DFT results

When tetragonal ZnAgSr₂ (space group P4/mmm) is calculated with DFT (r2SCAN), the density of states N(E) averaged over approximately E_F ± 0.2 eV is 0.864 states/eV per atom, the ħω_p (directional average) is 5.089 eV, the intraband plasma frequency ω_p (E ∥ ab) is 5.005 eV, the free-carrier plasma energy in the c direction is 5.251 eV, the bulk resistivity × MFP, directional mean is 12.12 10⁻¹⁶ Ω m² and the (ρλ)_ab is 12.28 10⁻¹⁶ Ω m². We ran AM05 on Ta3NbW2Ag2 (space group Pmm2) and found that its density of states N(E) averaged over approximately E_F ± 0.2 eV is 0.840 states/eV per atom. When Mn4FePtPd4 (space group P4mm) is calculated with AM05 (remark: not the ground state), the density of states N(E) averaged over approximately E_F ± 0.2 eV is 0.517 states/eV per atom, the spin polarization near the Fermi level is -34.19 % and the maximum local spin moment is 3.909 Bohr magnetons. When rhombohedral Cu₅PtCo (space group R3m) is calculated with DFT (r2SCAN), the density of states N(E) averaged over approximately E_F ± 0.2 eV is 0.408 states/eV per atom, the spin polarization near the Fermi level is -24.70 % and the maximum local spin moment is 1.976 Bohr magnetons. We ran DFT (r2SCAN) on Mo3P2 (space group P4/mbm) and found that its density of states N(E) averaged over approximately E_F ± 0.2 eV is 0.723 states/eV per atom. We ran rev-vdW-DF2 on Ga2STe2 (space group R-3m) and found that its density of states N(E) averaged over approximately E_F ± 0.2 eV is 0.411 states/eV per atom. We ran r2SCAN+rVV10 on tetragonal Fe₂LaSiP (space group I4mm) and found that its density of states N(E) averaged over approximately E_F ± 0.2 eV is 0.532 states/eV per atom. When Be2Ge (space group Fm-3m) is calculated with LDA+SOC, the density of states N(E) averaged over approximately E_F ± 0.2 eV is 0.098 states/eV per atom. We ran MS-B86bl on tetragonal CuSrSb (space group P4/nmm) (using the SrCuBi cell parameters) and found that its density of states N(E) averaged over approximately E_F ± 0.2 eV is 0.136 states/eV per atom. When trigonal W₂TaS₂Se₄ (space group P3m1) (at 1 GPa) is calculated with DFT-LDA, the density of states N(E) averaged over approximately E_F ± 0.2 eV is 0.310 states/eV per atom. We ran BEEF-vdW on tetragonal VTi₂Si₂ (space group P4/mbm) (uniaxial [110] strain of +0.5%) and found that its density of states N(E) averaged over approximately E_F ± 0.2 eV is 0.569 states/eV per atom, its E(ε) − E(0) is 0.305 meV atom⁻¹ and its longitudinal stress in uniaxial tension (+) or compression (−) is 1.306 GPa. When tetragonal CoFe₂ (space group I4/mmm) is calculated with DFT (PBEsol), the density of states N(E) averaged over approximately E_F ± 0.2 eV is 0.563 states/eV per atom, the average band velocity magnitude at E_F is 4.365 10⁵ m/s, the spin polarization near the Fermi level is -44.40 % and the maximum local spin moment is 2.624 Bohr magnetons.